formula & space group & method & result \\
\hline
TiTaW3Hg & P4/nmm & DFT-r2SCAN & cell volume (Z = 2) 205.0 Å³; volume per atom 17.08 Å³ \\
Hf$_{2}$TiSnB$_{4}$ & R$\bar{3}$m & DFT-PBEsol & unit cell volume (hexagonal axes, 24 atoms) 289.2 Å³; volume per atom 12.05 Å³ \\
Mg$_{3}$ZnSi$_{2}$O$_{8}$ & R$\bar{3}$m & MACE-MPA-0 (machine-learned potential) & conventional cell volume (hexagonal axes) 414.0 Å³; number of formula units Z 3 \\
WRh2Al & P4/mmm & DFT (LDA) & unit cell volume 53.84 Å³; number of formula units Z 1 \\
Y$_{2}$RhPd & Fm$\bar{3}$m & DFT-PBEsol & conventional cell volume 320.6 Å³; number of atoms in the cell 16 \\
In3Ga2AsNSb3 & P1 & DFT-PBEsol & unit cell volume (Z = 1) 261.1 Å³; volume per atom 26.11 Å³ \\
BiSbTeSe$_{2}$ & R3m & r2SCANh & unit-cell volume (hexagonal axes, 15 atoms) 463.5 Å³; volume per atom 30.90 Å³ \\
Tl$_{2}$ZnF$_{4}$ & C2/m & DFT-r2SCAN & cell volume V (14 atoms) 228.1 Å³ \\
TiV$_{2}$Mn$_{2}$ & P4/nmm & DFT-r2SCAN & unit-cell volume (Z = 2) 138.2 Å³ \\
LiZn2GaS4 & I-42m & DFT (LDA) & conventional cell volume 300.7 Å³; number of formula units Z 2 \\
SrInTaO5 & C2/c & DFT-r2SCAN & unit cell volume 477.8 Å³; number of atoms in the cell 32 \\
EuZnIn & Imm2 & DFT-r2SCAN & conventional cell volume 301.0 Å³; number of atoms in the cell 12 \\
B2 ScCu & - & DFT-PBEsol & unit cell volume (Z = 1) 33.03 Å³ \\
Fe7C3 & P63mc & DFT-r2SCAN & conventional cell volume 182.6 Å³; number of atoms in the cell 20; volume per atom 9.130 Å³ \\
Co$_{4}$N & P$\bar{4}$3m & PET-OMat-S (machine-learned potential) & unit cell volume 52.28 Å³; number of atoms in the cell 5 \\
CuCoSe$_{2}$ & P6$_{3}$mc & r2SCAN+rVV10 & unit-cell volume 136.0 Å³; number of formula units Z 2 \\
RuV$_{2}$Te$_{6}$ & C2/c & r2SCAN+rVV10 & cell volume 1031 Å³; number of atoms in the cell 36 \\
Pb4SeSTe2 & P4/mmm & WC & unit cell volume 246.5 Å³; number of atoms in the cell 8 \\
Hf$_{4}$N$_{3}$O & Cmmm & DFT-HSE06 & cell volume V 186.0 Å³; number of formula units Z 2; volume per atom 11.63 Å³ \\
Cu6Be17Ga & R3m & DFT-r2SCAN & volume of the unit cell (hexagonal axes) 642.2 Å³; number of formula units Z 3 \\
In$_{5}$Al$_{2}$N$_{3}$As$_{4}$ & R3m & DFT-r2SCAN & unit-cell volume (hexagonal axes, 42 atoms) 879.7 Å³; volume per atom 20.95 Å³ \\
NiZn$_{2}$Al$_{6}$ & P$\bar{6}$2m & MACE-MPA-0 (machine-learned potential) & cell volume V (Z = 1) 137.4 Å³ \\
CsF & F-43m & DFT-PBEsol & unit cell volume 275.4 Å³; number of atoms in the cell 8; volume per atom 34.43 Å³ \\
monoclinic Cd$_{3}$TeO$_{6}$ & - & DFT-r2SCAN & unit cell volume 251.0 Å³; number of formula units Z 2 \\
GaAlS$_{3}$ & R32 & WC & unit cell volume (hexagonal axes) 530.2 Å³; number of atoms in the cell 30; volume per atom 17.67 Å³ \\
SrIn$_{2}$As$_{2}$ & P6$_{3}$/mmc & r2SCANh & unit cell volume 283.3 Å³; number of atoms in the cell 10 \\
ordered Sn$_{0.625}$Si$_{0.375}$ & P$\bar{4}$3m & DFT-PBEsol & volume of the unit cell (8 atoms) 230.5 Å³; volume per atom 28.82 Å³ \\
metacinnabar (HgS) & - & MACE-MPA-0+D3(BJ) (machine-learned potential) & unit-cell volume 208.7 Å³; number of atoms in the cell 8 \\
BaGd$_{2}$CuO$_{5}$ & Pnma & RPBE & conventional cell volume 540.0 Å³; number of formula units Z 4; volume per atom 15.00 Å³ \\
WGa$_{8}$ & I4/mmm & SG4 & cell volume V 291.7 Å³; number of atoms in the cell 18; volume per atom 16.20 Å³ \\
MoCrGe2S2 & P2/m & PET-OMat-S (machine-learned potential) & volume of the conventional unit cell 105.8 Å³; number of formula units Z 1 \\
LiKAl$_{2}$S$_{4}$ & I$\bar{4}$ & vdW-DF-cx & conventional cell volume 355.4 Å³; number of formula units Z 2 \\